DFT results

| compound | space group | system | theory | result |
|---|---|---|---|---|
| V2Cu2BaO8 | I-42d, no. 122 | 300 K | r2SCAN | median speed (heat carriers along the best direction) 1.9 km/s; median lifetime (heat carriers along the best direction) 8.0 ps |
| TiHfS4 | C2/m, no. 12 | 300 K | r2SCAN+rVV10 | median speed (heat carriers along the worst direction) 1.7 km/s; median lifetime (heat carriers along the worst direction) 42 ps |
| SnCaO3 | Cmcm, no. 63 | 600 K | r2SCAN | median speed (heat carriers along the worst direction) 2.5 km/s; median lifetime (heat carriers along the worst direction) 4.3 ps |
| MnBaO2Se | Cmcm, no. 63 | 300 K | r2SCAN | median speed (heat carriers along the worst direction) 1.5 km/s; median lifetime (heat carriers along the worst direction) 11 ps |